DFT results

PaRh2In (space group Fm-3m, cubic) was studied in PET-MAD, quasi-harmonic to first order, at constant pressure, on a structure that the potential relaxed and DFT didn't, where its heat capacity at constant pressure at 300 K by a learned potential equals 100.8 J/(mol K).
LiCa2Al3 (space group P6_3/mmc, hexagonal) was studied in PET-OMat, quasi-harmonic to first order, at constant pressure (on a structure that the potential relaxed and DFT didn't), where its heat capacity at constant pressure at 300 K by a learned potential equals 145.2 J/(mol K).
Mg2Pd2In (space group P4/mbm, tetragonal) was studied in PET-OMAD, quasi-harmonic to first order, at constant pressure (on a structure that the potential relaxed and DFT didn't), where its heat capacity at constant pressure at 300 K by a learned potential equals 121.0 J/(mol K).
Within a learned potential, quasi-harmonic to first order, at constant pressure, on a structure that the potential relaxed and DFT didn't, Ca2La2Sb3 (space group I213) is found to have a heat capacity at constant pressure at 300 K by a learned potential of 172.9 J/(mol K).
Within a learned potential, quasi-harmonic to first order, at constant pressure, on a structure that the potential relaxed and DFT didn't, Zr3Ti2Ir3H (space group P6_3/mcm, hexagonal) is found to have a heat capacity at constant pressure at 300 K by a learned potential of 202.5 J/(mol K).
ScNiCu3Ag (space group R3m) was studied in PET-OMat, quasi-harmonic to first order, at constant pressure (on a structure that the potential relaxed and DFT didn't), where its heat capacity at constant pressure at 300 K by a learned potential equals 145.8 J/(mol K).
Mg2Ir5BeB2 (space group P4/mbm) was studied in a learned potential, quasi-harmonic to first order, at constant pressure, on a structure that the potential relaxed and DFT didn't, where its heat capacity at constant pressure at 300 K by a learned potential equals 214 J/(mol K).
Within a learned potential, quasi-harmonic to first order, at constant pressure, on a structure that the potential relaxed and DFT didn't, calcium cyanamide (CaCN2) (space group Pnnm, orthorhombic) is found to have a heat capacity at constant pressure at 300 K by a learned potential of 67.6 J/(mol K). Measurements on CaCN2 (F5_1, R-3m) find a heat capacity of 83.2 J/(mol K) (298 K).
Within a learned potential, quasi-harmonic to first order, at constant pressure, on a structure that the potential relaxed and DFT didn't, CsKBa2Bi2 (space group P-3m1, trigonal) is found to have a heat capacity at constant pressure at 300 K by a learned potential of 150.0 J/(mol K).
Within PET-MAD, quasi-harmonic to first order, at constant pressure (on a structure that the potential relaxed and DFT didn't), Zr2PN (space group P63/mmc) is found to have a heat capacity at constant pressure at 300 K by a learned potential of 87.2 J/(mol K).
Ba2TiOF6 (space group Cc) was studied in a learned potential, quasi-harmonic to first order, at constant pressure, on a structure that the potential relaxed and DFT didn't, where its heat capacity at constant pressure at 300 K by a learned potential equals 218 J/(mol K).
Within a learned potential, quasi-harmonic to first order, at constant pressure, on a structure that the potential relaxed and DFT didn't, La5Ni2Ru3 (space group I2_13, cubic) is found to have a heat capacity at constant pressure at 300 K by a learned potential of 247 J/(mol K).